Compound  Symmetry  Method  Remark  Result
tetragonal AgGaS2  -  MACE-MPA-0 (machine-learned potential)  -  unit cell volume (Z = 4) 355.5 Å³
LaCuIn  P63/mmc  DFT (r2SCAN)  doubtful: the cell's symmetry or starting geometry may have kept it from a lower structure  unit cell volume (6 atoms) 148.6 Å³
Li3SbO4  P-43n  TM  -  unit cell volume (16 atoms) 173.4 Å³; volume per atom 10.84 Å³
Mo3ReS8  P-6m2  r2SCAN+D3(BJ)  -  unit cell volume 213.9 Å³; number of formula units Z 1; volume per atom 17.83 Å³
Ga3Al2As3P2  Cm  SG4  -  unit cell volume 431.4 Å³; number of atoms in the cell 20
GdCd2  P6/mmm  DFT (r2SCAN)  -  unit cell volume (Z = 1) 73.86 Å³
ZnLi7  Fm-3m  DFT (PBEsol)  -  unit cell volume 570.1 Å³; number of formula units Z 4
PdAlO2  R-3m  DFT (r2SCAN)  -  unit cell volume (hexagonal axes, Z = 3) 124.3 Å³
PaAg2  R-3m  r2SCAN+rVV10  -  unit cell volume (hexagonal axes) 181.9 Å³; number of formula units Z 3
Mn2Fe2Co  R-3m  DFT (r2SCAN)  -  unit cell volume (hexagonal axes) 152.0 Å³; number of atoms in the cell 15
AuI  P42/ncm  PBE+D3  -  unit cell volume (Z = 4) 256.2 Å³
Mg4Nb2S9  P63/m  hybrid DFT (HSE06)  -  unit cell volume (30 atoms) 614.7 Å³
Hf8HgGa2C4Bi4  Pmm2  r2SCAN+rVV10  -  unit cell volume 396.0 Å³; number of atoms in the cell 19; volume per atom 20.84 Å³
Ba2CdB2O6  C2/m  PBEsol+D3(BJ)  -  unit cell volume (Z = 2) 287.4 Å³
Mg3Pd2AuGa3  P-62m  DFT (PBEsol)  -  unit cell volume (9 atoms) 149.3 Å³
Bi3Te4  C2/m  r2SCAN+D3(BJ)  -  unit cell volume 482.2 Å³; number of atoms in the cell 14
AgCuIn2Te2Se2  C2  r2SCAN+rVV10  -  unit cell volume (16 atoms) 457.9 Å³; volume per atom 28.62 Å³
HfMoO5  C2  PET-MAD-S 1.6 (machine-learned potential)  -  unit cell volume 345.1 Å³; number of atoms in the cell 28; volume per atom 12.32 Å³
Rb5AgTe3  P-62m  DFT (r2SCAN)  -  unit cell volume 442.9 Å³; number of formula units Z 1
K4SiGeAs4  I222  hybrid DFT (HSE06)  -  unit cell volume (20 atoms) 611.0 Å³; volume per atom 30.55 Å³
Hg2CdF6  I4/mmm  r2SCAN+rVV10  -  unit cell volume (18 atoms) 245.5 Å³; volume per atom 13.64 Å³
Hg5Se2Te3  R3m  DFT (r2SCAN)  -  unit cell volume (hexagonal axes) 992.2 Å³; number of formula units Z 3
KAgIBr6  P1  r2SCAN+rVV10  -  unit cell volume 290.4 Å³; number of formula units Z 1; volume per atom 32.27 Å³
NaCu2  P6/mmm  PBE+D3(BJ)  -  unit cell volume 43.73 Å³; number of formula units Z 1